DFT results

## N2H7GaF4 in C2/m, (110) face, H termination above H and NH2
r2SCAN+rVV10 results
change in distance of the outermost H atoms from the slab midplane on relaxation: -0.53 Å

## HfBaGe2O7 in C2
DFT-r2SCAN results
stiffness matrix element C44: 81.5 GPa
stiffness matrix element C55: 76.3 GPa
stiffness matrix element C66: 43.4 GPa
stiffness matrix element C15: -1.7 GPa
stiffness matrix element C25: 38.7 GPa
stiffness matrix element C35: 20.0 GPa